compound  space group  theory  T_vis of a 10 nm film [%]  spectral width of the hyperbolic regime [eV]  mean imaginary dielectric constant ε₂ due to interband transitions at wavelengths of 800 to 2500 nm
HfZr2N3  #71  r²SCAN  62  0.00  19
Ca2Ag3  #64  r²SCAN  48  0.00  34
Cs3In2Br7  #139  r2SCAN+rVV10  99  0.34  1.9
RbAg2(CO3)2  P-1  r²SCAN  93  0.64  2.7
Sr2Ag3Zn  #69  r²SCAN  38  0.00  18